First-principles data

Task: estimate the r2SCAN result for CrFe (Cmme, No. 67).
Answer: energy width ΔE of the hyperbolic window 0.00 eV and mean imaginary dielectric constant ε₂ due to interband transitions at wavelengths of 800 to 2500 nm 61